DFT results

[r²SCAN+rVV10] monoclinic LuCCl [C2/m, no. 12]: volume of the conventional unit cell (Z = 4) = 220.4 Å³, volume per atom = 18.37 Å³
[SevenNet-l3i5 (machine-learned potential)] rhombohedral GaBiO3 [R-3c, no. 167]: cell volume V (hexagonal axes) = 360.5 Å³, number of atoms in the cell = 30
[GFN1-xTB (tight binding)] bulk Janus 3R-MoSSe (remark: doubtful: it relaxed to a cell whose proportions differ from the given one's by over 8%): conventional cell volume (hexagonal axes) = 167.7 Å³, number of atoms in the cell = 9
[r²SCAN+rVV10] monoclinic silicon dioxide [C2/m, no. 12]: cell volume V = 594.2 Å³, number of atoms in the cell = 48, volume per atom = 12.38 Å³
[GFN1-xTB (tight binding)] B2PN [I-42d]: cell volume V (Z = 4) = 138.9 Å³
[PET-MAD-S 1.6+D3(BJ) (machine-learned potential)] AuCd2InS4 [I-42m]: volume of the unit cell = 390.7 Å³, number of atoms in the cell = 16
[MACE-MPA-0 (machine-learned potential)] rhombohedral Co3RuGeSi3 [R3, no. 146]: volume of the conventional unit cell (hexagonal axes) = 283.0 Å³, number of formula units Z = 3, volume per atom = 11.79 Å³
[DFT (PBEsol)] rhombohedral AlGa2B2Sb5 [R3m, no. 160]: unit cell volume (hexagonal axes, 30 atoms) = 724.6 Å³
[r2SCAN meta-GGA] cubic caesium hexafluorogermanate [Fm-3m, no. 225]: unit cell volume (36 atoms) = 723.2 Å³
[r2SCAN meta-GGA] orthorhombic FeAgSe2 [Pmc21, no. 26]: conventional cell volume (8 atoms) = 192.0 Å³
[PET-OMat-S (machine-learned potential)] cubic SnAg3 [Fm-3m, no. 225]: unit cell volume (Z = 4) = 314.9 Å³, volume per atom = 19.68 Å³
[DFT-LDA] rhombohedral AlGa3P2As2 [R3m, no. 160]: volume of the conventional unit cell (hexagonal axes) = 503.4 Å³, number of formula units Z = 3
[r²SCAN+D3(BJ)] monoclinic sodium bisulfide [P21/m, no. 11]: cell volume (Z = 2) = 98.33 Å³
[r2SCAN meta-GGA] trigonal Al7La2 [P-3m1, no. 164]: conventional cell volume = 190.7 Å³, number of formula units Z = 1
[PET-OMAD-S (machine-learned potential)] tetragonal calcium pernitride [I4/mmm, no. 139]: conventional cell volume (6 atoms) = 74.11 Å³
[HSE06 hybrid DFT] tetragonal AlZn2CuS4 [I-42m, no. 121]: unit cell volume (Z = 2) = 309.1 Å³